Computed values

When conduction electrons in F14 Sr4 Zn3 (space group P-62m, #189) is calculated with HSE06 + SOC, the largest ratio of power factor to scattering time at 300 K is 3.1 ×10¹⁰ W/(m K² s), the largest ratio of power factor to scattering time at 600 K is 8.6 ×10¹⁰ W/(m K² s) and the largest ratio of power factor to scattering time at 900 K is 15 ×10¹⁰ W/(m K² s). We ran r2SCAN + SOC on holes in DyAl3(BO3)4 (space group R32) (remark: The holes are so heavy that they may hop rather than move in bands, which the calculation assumes) and found that its largest ratio of power factor to scattering time at 300 K is 2.8 ×10¹⁰ W/(m K² s), its largest ratio of power factor to scattering time at 600 K is 4.5 ×10¹⁰ W/(m K² s) and its largest ratio of power factor to scattering time at 900 K is 8.3 ×10¹⁰ W/(m K² s). When conduction electrons in Ge2 Sb2 Se5 (space group P-3m1, #164) is calculated with HSE06 + SOC, the maximum PF/τ at 600 K with a Seebeck coefficient of at least 100 μV/K in magnitude is 22 ×10¹⁰ W/(m K² s) and the maximum PF/τ at 900 K with a Seebeck coefficient of at least 100 μV/K in magnitude is 26 ×10¹⁰ W/(m K² s). We ran r2SCAN + SOC on conduction electrons in As2 O1 Yb4 (space group I4/mmm, #139) (remark: The undoped crystal's own electrons and holes change the coefficient by 10 μV/K or more up to 10²⁰ per cm³ at 300 K, up to 10²¹ at 600 K and up to 10²¹ at 900 K, and the second set's often at heavier doping and lower temperature too. Those values hang on the overlap, and on giving electrons and holes the same relaxation time. r2SCAN can close a real gap) and found that its maximum PF/τ at 300 K with a Seebeck coefficient of at least 100 μV/K in magnitude is 17 ×10¹⁰ W/(m K² s). We ran r2SCAN + SOC on free holes in Ni3 Sb4 Zr3 (space group I-43d, #220) (remark: The undoped crystal's own electrons and holes change the coefficient by 10 μV/K or more up to 10¹⁹ per cm³ at 600 K and up to 10²⁰ at 900 K, and the second set's often at heavier doping and lower temperature too. Those values, of which some even have their sign reversed, hang on the gap, and on giving electrons and holes the same relaxation time. HSE06 gives these bands a gap of 0.55 eV) and found that its largest ratio of power factor to scattering time at 300 K is 21 ×10¹⁰ W/(m K² s), its largest ratio of power factor to scattering time at 600 K is 35 ×10¹⁰ W/(m K² s) and its largest ratio of power factor to scattering time at 900 K is 37 ×10¹⁰ W/(m K² s). We ran HSE06 + SOC on free holes in O14 P4 Rh2 Sr1 (space group P-1, #2) and found that its largest ratio of power factor to scattering time at 300 K is 9.1 ×10¹⁰ W/(m K² s), its largest ratio of power factor to scattering time at 600 K is 12 ×10¹⁰ W/(m K² s) and its largest ratio of power factor to scattering time at 900 K is 13 ×10¹⁰ W/(m K² s). When free holes in As3 Ga3 In2 S3 (space group Pmm2, #25) is calculated with HSE06 + SOC, the maximum PF/τ at 600 K with a Seebeck coefficient of at least 100 μV/K in magnitude is 9.5 ×10¹⁰ W/(m K² s). When conduction electrons in Pb1 Se2 (space group I4/mcm, #140) is calculated with r2SCAN + SOC (remark: The undoped crystal's own electrons and holes change the coefficient by 10 μV/K or more up to 10¹⁹ per cm³ at 300 K, up to 10²⁰ at 600 K and up to 10²⁰ at 900 K, and the second set's often at heavier doping and lower temperature too. Those values hang on the overlap, and on giving electrons and holes the same relaxation time. r2SCAN can close a real gap. HSE06 gives these bands no gap), the largest ratio of power factor to scattering time at 300 K is 3.0 ×10¹⁰ W/(m K² s), the largest ratio of power factor to scattering time at 600 K is 9.8 ×10¹⁰ W/(m K² s) and the largest ratio of power factor to scattering time at 900 K is 18 ×10¹⁰ W/(m K² s).